Simulation summary

MnFe2Zn [P4/mmm]
functional: r2SCAN + SOC
μ₀M_spin: 2.00 T

YMn3B2 [P6/mmm]
functional: r2SCAN + SOC
μ₀M_spin: 1.07 T

La2Ni9Sb [Cmmm]
functional: r2SCAN + SOC
μ₀M_spin: 0.08 T

Co2Pd [Pnma]
functional: r2SCAN + SOC
μ₀M_spin: 1.30 T

Fe2RhCu [P4/mmm]
functional: r2SCAN + SOC
μ₀M_spin: 1.61 T

ScNi2B2 [I4/mmm]
functional: r2SCAN + SOC
μ₀M_spin: 0.07 T

MnRhZn2 [I4/mmm]
functional: r2SCAN + SOC
μ₀M_spin: 0.91 T

Mn5Co6Ga [Cmmm]
functional: r2SCAN + SOC
μ₀M_spin: 1.70 T

Cr2CoRh9 [P4/mmm]
functional: r2SCAN + SOC
μ₀M_spin: 0.05 T

Cr3AlC2 [P63/mmc]
functional: r2SCAN + SOC
μ₀M_spin: 0.42 T

MnNi2Zn2 [C2/m]
functional: r2SCAN + SOC
μ₀M_spin: 0.81 T

CaRuIrGa2 [P4/nmm]
functional: r2SCAN + SOC
μ₀M_spin: 0.12 T

CrNi15Sb4 [P4/mmm]
functional: r2SCAN + SOC
μ₀M_spin: 0.19 T

FeNi15Zn4 [P4/mmm]
functional: r2SCAN + SOC
μ₀M_spin: 0.57 T

HfFe4Rh [F-43m]
functional: r2SCAN + SOC
μ₀M_spin: 1.49 T

Ag3MnO4 [C2/c]
functional: r2SCAN + SOC
μ₀M_spin: 0.20 T